Simulation summary

Q: What does r2SCAN+rVV10 with HSE06 band edges give for the Pm-3m Ti$_3$InN (111)/Cmce Bi$_2$TeO$_6$ (110) interface (remark: this method failed a lab check: a barrier's change between two metals on one substrate)?
A: The E$_c$ − E$_F$ at the interface is -0.01 eV and the E$_F$ − E$_v$ at the interface is 2.98 eV.

Q: What does r2SCAN+rVV10 with HSE06 band edges give for a Ni (111) coating on Ti-terminated PbTiO$_3$ (100)?
A: The E$_c$ − E$_F$ at the interface is 0.955 eV.

Task: estimate the r2SCAN+rVV10 with HSE06 band edges result for the P-6m2 MoP (10-10)/Fm-3m SrO (100) interface (remark: this method failed a lab check: a barrier's change between two metals on one substrate).
Answer: E$_c$ − E$_F$ at the interface 3.72 eV and E$_F$ − E$_v$ at the interface 1.05 eV

Task: estimate the r2SCAN+rVV10 with HSE06 band edges result for the I-4 Ni$_3$P (110)/F-43m SiC (110) interface (remark: this method failed a lab check: a barrier's change between two metals on one substrate).
Answer: E$_c$ − E$_F$ at the interface 0.685 eV and E$_F$ − E$_v$ at the interface 1.54 eV

Task: estimate the r2SCAN with HSE06 band edges result for a ScSi/Si (100) Schottky contact, with interfacial In (remark: this method failed a lab check: a barrier's change on adding atoms).
Answer: E$_c$ − E$_F$ at the interface 0.425 eV and E$_F$ − E$_v$ at the interface 0.694 eV

Task: estimate the r2SCAN+rVV10 with HSE06 band edges result for the P6/mmm HfB$_2$ (10-11)/Imma Zn$_2$SnO$_4$ (100) [spinel (110)] interface (remark: this method failed a lab check: a barrier's change between two metals on one substrate).
Answer: E$_c$ − E$_F$ at the interface 0.75 eV and E$_F$ − E$_v$ at the interface 2.07 eV

Q: What does r2SCAN with HSE06 band edges give for Pb on InGaAs2(001) (remark: this method failed a lab check: a barrier's change between two contacts on one III–V crystal; this method failed a lab check: a barrier's change between two nitrides or other such compounds on Si or Ge)?
A: The E$_c$ − E$_F$ at the interface is 0.12 eV and the E$_F$ − E$_v$ at the interface is 0.40 eV.

Task: estimate the r2SCAN+rVV10 with HSE06 band edges result for the Fm-3m Au (111)/R-3m Th$_3$N$_4$ (0001) interface (remark: this method failed a lab check: a barrier's change between two metals on one substrate).
Answer: E$_c$ − E$_F$ at the interface 1.34 eV and E$_F$ − E$_v$ at the interface 0.890 eV

Task: estimate the r2SCAN with hybrid band edges result for the a-Al$_{0.9}$Hf$_{0.1}$O$_{1.55}$/GaN heterojunction (remark: a learned potential made the glass; this method failed a lab check: barrier for electrons).
Answer: conduction-band offset ΔE$_c$ (insulator minus the semiconductor) 2.378 eV

Task: estimate the r2SCAN+rVV10 with HSE06 band edges result for phosphorene monolayer supported on Cr (110) (remark: the sheet didn't stay whole; this method failed a lab check: a barrier's change between two contacts, against spectra).
Answer: E$_c$ − E$_F$ at the interface 0.569 eV and E$_F$ − E$_v$ at the interface 0.948 eV

Q: What does r2SCAN+rVV10 with HSE06 band edges give for P63/mmc Sr(10-11) on P-3m1 CaZn2As2(10-11) (remark: this method failed a lab check: a barrier's change between two metals on one substrate)?
A: The E$_c$ − E$_F$ at the interface is 0.811 eV and the E$_F$ − E$_v$ at the interface is 0.402 eV.

Q: What does r2SCAN+rVV10 with HSE06 band edges give for Cmcm Nb2B3(010) on R-3m Ba2NF(0001) (remark: this method failed a lab check: a barrier's change between two metals on one substrate)?
A: The E$_c$ − E$_F$ at the interface is 0.818 eV and the E$_F$ − E$_v$ at the interface is 1.02 eV.